wurtzite magnesium telluride (type: NiAs) was studied in the relaxation of a second structure type (r2SCAN+rVV10), where its ΔV/V for the transformation to the NiAs structure type equals -22.2 % and its DFT energy gap difference (NiAs-type minus starting phase) equals -1.78 eV.